cubic CuNi₄Hf (No. 216) by r²SCAN -> elastic constant (C11) 310 GPa, elastic constant (C12) 148 GPa, elastic constant (C44) 104 GPa
orthorhombic TiGeTe₄ (No. 36) by r2SCAN+rVV10 and r2SCAN -> elastic constant (C11) 93.0 GPa, elastic constant (C12) 14.5 GPa, elastic constant (C13) 15.7 GPa, elastic constant (C22) 30.6 GPa, elastic constant (C23) 15.1 GPa, elastic constant (C33) 80.7 GPa
monoclinic Cu₃YSi₂ (No. 12) by r²SCAN -> elastic constant (C46) 1.5 GPa
rhombohedral Cu₂RuMgY₄ (No. 166) by r²SCAN -> elastic constant (C11) 106 GPa, elastic constant (C12) 60.3 GPa, elastic constant (C13) 44.1 GPa, elastic constant (C33) 119 GPa, elastic constant (C44) 25.4 GPa, elastic constant (C14) 2.1 GPa
tetragonal CoCr₂B₂ (No. 127) by r²SCAN -> elastic constant (C11) 444 GPa, elastic constant (C12) 99.5 GPa, elastic constant (C13) 197 GPa, elastic constant (C33) 426 GPa, elastic constant (C44) 229 GPa, elastic constant (C66) 210 GPa
orthorhombic Al₄CuZr₂ (No. 63) by r²SCAN -> elastic constant (C44) 84.4 GPa, elastic constant (C55) 111 GPa, elastic constant (C66) 34.5 GPa
monoclinic CoSm₂Ge₂ (No. 12) by r²SCAN -> elastic constant (C11) 127 GPa, elastic constant (C12) 60.1 GPa, elastic constant (C13) 38.3 GPa, elastic constant (C22) 172 GPa, elastic constant (C23) 47.7 GPa, elastic constant (C33) 161 GPa
monoclinic NiPSe₃ (No. 12) by r2SCAN+rVV10 -> elastic constant (C44) 8.5 GPa, elastic constant (C55) 7.5 GPa, elastic constant (C66) 48.5 GPa, elastic constant (C15) 2.0 GPa, elastic constant (C25) -1.8 GPa, elastic constant (C35) 0.1 GPa
orthorhombic Ni₅Fe (No. 65) by r²SCAN -> elastic constant (C11) 297 GPa, elastic constant (C12) 174 GPa, elastic constant (C13) 169 GPa, elastic constant (C22) 297 GPa, elastic constant (C23) 171 GPa, elastic constant (C33) 297 GPa
orthorhombic ZnGeN2 (Pna21) by r²SCAN -> elastic constant (C44) 93.8 GPa, elastic constant (C55) 84.5 GPa, elastic constant (C66) 107 GPa
monoclinic InMnAgTe₃ (No. 8) by r2SCAN+rVV10 -> elastic constant (C46) -4.0 GPa
Ba3NiC4 (C2/m) by r²SCAN -> elastic constant (C11) 122 GPa, elastic constant (C12) 17.7 GPa, elastic constant (C13) 43.7 GPa, elastic constant (C22) 73.0 GPa, elastic constant (C23) 25.0 GPa, elastic constant (C33) 67.5 GPa
hexagonal ZnNi₄Ca (No. 187) by r²SCAN -> elastic constant (C11) 188 GPa, elastic constant (C12) 74.3 GPa, elastic constant (C13) 90.8 GPa, elastic constant (C33) 260 GPa, elastic constant (C44) 65.7 GPa
triclinic C₁₃H₉NO₄ (No. 2) by r2SCAN+rVV10 -> elastic constant (C45) 4.8 GPa, elastic constant (C46) -0.5 GPa, elastic constant (C56) -0.5 GPa
monoclinic Ga₃IrHf₂ (No. 8) by r²SCAN -> elastic constant (C11) 257 GPa, elastic constant (C12) 115 GPa, elastic constant (C13) 91.2 GPa, elastic constant (C22) 226 GPa, elastic constant (C23) 133 GPa, elastic constant (C33) 205 GPa
monoclinic CuSrSi₂ (No. 11) by r²SCAN -> elastic constant (C11) 106 GPa, elastic constant (C12) 44.8 GPa, elastic constant (C13) 41.9 GPa, elastic constant (C22) 157 GPa, elastic constant (C23) 61.5 GPa, elastic constant (C33) 135 GPa
tetragonal PdRhFe₂ (No. 123) by r²SCAN -> elastic constant (C11) 256 GPa, elastic constant (C12) 138 GPa, elastic constant (C13) 174 GPa, elastic constant (C33) 243 GPa, elastic constant (C44) 89.2 GPa, elastic constant (C66) 78.2 GPa
orthorhombic AlSr₂Ge (No. 38) by r²SCAN -> elastic constant (C44) 26.0 GPa, elastic constant (C55) 27.6 GPa, elastic constant (C66) 37.0 GPa
triclinic C₁₄H₂₀CoCuN₄O₁₂ (No. 2) by r2SCAN+rVV10 -> elastic constant (C45) -0.9 GPa, elastic constant (C46) 2.7 GPa, elastic constant (C56) -0.3 GPa
triclinic TiZnO₃ (No. 2) by r²SCAN -> elastic constant (C45) 12.0 GPa, elastic constant (C46) -8.1 GPa, elastic constant (C56) -7.7 GPa
YScGe2O7 (C2) by r²SCAN -> elastic constant (C44) 42.6 GPa, elastic constant (C55) 74.1 GPa, elastic constant (C66) 51.4 GPa, elastic constant (C15) -4.7 GPa, elastic constant (C25) 38.5 GPa, elastic constant (C35) 18.3 GPa
hexagonal Nb₂Se₃S (No. 187) by r2SCAN+rVV10 -> elastic constant (C11) 158 GPa, elastic constant (C12) 52.9 GPa, elastic constant (C13) 9.3 GPa, elastic constant (C33) 48.4 GPa, elastic constant (C44) 9.2 GPa
triclinic C₁₄H₈Ag₂N₈ (No. 2) by r2SCAN+rVV10 -> elastic constant (C24) 12.2 GPa, elastic constant (C25) 0.3 GPa, elastic constant (C26) 1.1 GPa, elastic constant (C34) 37.1 GPa, elastic constant (C35) 1.4 GPa, elastic constant (C36) -0.8 GPa
TbMnGe (Pnma) by r²SCAN -> elastic constant (C11) 174 GPa, elastic constant (C12) 45.1 GPa, elastic constant (C13) 41.5 GPa, elastic constant (C22) 162 GPa, elastic constant (C23) 58.1 GPa, elastic constant (C33) 122 GPa